Within r2SCAN meta-GGA, Hf₄Zr₃N₈ [C2/m] is found to have a mean Hf Bader volume of 10.8 Å³, a mean Zr Bader volume of 11.3 Å³ and a mean N Bader volume of 13.6 Å³. Within r²SCAN+rVV10, Na₂PbTeSe [Cmcm] is found to have a mean Na Bader volume of 10.9 Å³, a mean Pb Bader volume of 31.5 Å³, a mean Te Bader volume of 61.9 Å³ and a mean Se Bader volume of 41.6 Å³. MnGaCr₂Te₆ [R3] was studied in r²SCAN+rVV10, where its mean Mn Bader volume equals 12.9 Å³, its mean Ga Bader volume equals 15.4 Å³, its mean Cr Bader volume equals 12.6 Å³ and its mean Te Bader volume equals 34.4 Å³. Ca₉Sn₃N₂ [P-3m1] was studied in r2SCAN meta-GGA, where its mean Ca Bader volume equals 15.7 Å³, its mean Sn Bader volume equals 57.0 Å³ and its mean N Bader volume equals 19.2 Å³. Cs₂ScTe₃O₁₂ [R-3m] was studied in r2SCAN meta-GGA, where its mean Cs Bader volume equals 35.0 Å³, its mean Sc Bader volume equals 8.3 Å³, its mean Te Bader volume equals 8.4 Å³ and its mean O Bader volume equals 14.5 Å³. BaTaAsO₆ [P312] was studied in r2SCAN meta-GGA, where its mean Ba Bader volume equals 25.7 Å³, its mean Ta Bader volume equals 9.2 Å³, its mean As Bader volume equals 6.0 Å³ and its mean O Bader volume equals 15.2 Å³. Within r²SCAN+rVV10, Zn₂PtBr₈ [C2/m] is found to have a mean Zn Bader volume of 13.4 Å³, a mean Pt Bader volume of 16.3 Å³ and a mean Br Bader volume of 33.8 Å³. Within r2SCAN meta-GGA, Cu2NiS4 [Imma] is found to have a mean Cu Bader volume of 11.6 Å³, a mean Ni Bader volume of 9.2 Å³ and a mean S Bader volume of 19.9 Å³. Tl₂WF₆ [P2₁/c] was studied in r²SCAN+U, where its mean Tl Bader volume equals 29.9 Å³, its mean W Bader volume equals 11.2 Å³ and its mean F Bader volume equals 16.0 Å³. Zn₄GaAl₅ [C2/m] was studied in r2SCAN meta-GGA, where its mean Zn Bader volume equals 17.3 Å³, its mean Ga Bader volume equals 19.9 Å³ and its mean Al Bader volume equals 14.1 Å³. Within r2SCAN meta-GGA, YNiPdSn [F-43m] is found to have a mean Y Bader volume of 14.0 Å³, a mean Ni Bader volume of 16.6 Å³, a mean Pd Bader volume of 20.3 Å³ and a mean Sn Bader volume of 21.5 Å³. AgSn [Cmcm] was studied in r2SCAN meta-GGA, where its mean Ag Bader volume equals 20.1 Å³ and its mean Sn Bader volume equals 24.2 Å³.